Simulation summary

Y6Pd2Zn (Immm)
functional: DFT-r2SCAN
net magnetic moment: 0.00 μB per formula unit

NiMn(BO3)F (Pna2_1)
functional: r²SCAN+U
net magnetic moment: 0.00 μB per formula unit